DFT results

compound & space group & functional & mean Bader charge on magnesium atoms [e] & mean Bader charge on nickel atoms [e] & mean Bader charge on boron atoms [e] \\
\hline
Mg$_{2}$Ni$_{6}$B & No. 225 & r2SCAN & 1.60 & -0.48 & -0.32 \\